{"formula": "Y2S3", "sg": "Pnma", "case": "Mg on Y's site, site 4c at 0.01 0.25 0.19", "xc": "r²SCAN with HSE06 band edges", "zero phonon line (electron capture at charge 0) [eV]": 1.00, "relaxation energy (electron capture at charge 0) [eV]": 0.64, "mean phonon energy (electron capture at charge 0) [meV]": 28, "lower bound on the Huang Rhys factor (electron capture at charge 0)": 22.7, "classical barrier to nonradiative capture (electron capture at charge 0) [eV]": 0.05}
{"formula": "CaBe2Ge2-type GdIr2Si2", "xc": "r2SCAN", "largest atomic moment [μB]": 7.09, "magnetisation [T]": 0.00, "size of the spin polarisation at Fermi level [%]": 0.00, "lead of parallel spins over the best other order [meV per magnetic atom]": -7}
{"formula": "a-Se-Ge-Te (38 at.% Ge and 22 at.% Te, balance Se)", "xc": "r²SCAN+rVV10", "remark": "a learned potential made the glass", "harmonic heat capacity (100 K) [J/(g K)]": 0.205, "harmonic heat capacity (150 K) [J/(g K)]": 0.241, "harmonic heat capacity (200 K) [J/(g K)]": 0.258, "harmonic heat capacity (250 K) [J/(g K)]": 0.267, "harmonic heat capacity (300 K) [J/(g K)]": 0.273, "harmonic heat capacity (400 K) [J/(g K)]": 0.278}
{"formula": "CaZn2WN4", "sg": "Pmn21", "case": "T = 600 K", "xc": "r2SCAN", "cubic forces at classical thermal displacements percent of harmonic": 22, "four phonon percent of heat carrying phonons scattering": 12, "tunnelling percent of conductivity": 9}
{"formula": "Ba2AuIn4Ga3", "sg": "P-4m2", "xc": "r2SCAN", "states at the Fermi level per eV per atom of its element (Ba 5d)": 0.37, "states at the Fermi level per eV per atom of its element (Au 5d)": 0.098, "states at the Fermi level per eV per atom of its element (In 5s)": 0.055, "states at the Fermi level per eV per atom of its element (In 5p)": 0.31, "states at the Fermi level per eV per atom of its element (Ga 4s)": 0.041, "states at the Fermi level per eV per atom of its element (Ga 4p)": 0.29}
{"formula": "MgMoN2", "sg": "P63/mmc", "case": "Mg vacancy, in the growth that favours it most", "xc": "r²SCAN with HSE06 band edges", "formation energy with Fermi level in mid gap [eV]": -0.08}
{"formula": "FrNp2O7", "sg": "P2/m", "xc": "r2SCAN", "electron density of states mass [m_e]": 32, "effective density of conduction states at 300 K [per cm³]": 4.5e+21, "distance to the next conduction band of its spin [eV]": 0.81, "hole density of states mass [m_e]": 32, "effective density of valence states at 300 K [per cm³]": 4.5e+21, "distance to the next valence band of its spin [eV]": 0.47}
{"formula": "Nb4V4Ru4Al3Ga", "sg": "P-43m", "xc": "optB88-vdW", "net moment [μB per atom]": 0.71}